DFT results

With r2SCAN0, we obtain for chalcopyrite ZnGeAs2 (I-42d) a characteristic Debye temperature Θ of 349 K. Measurements on it find a Debye temperature of 263 K (from elastic constants).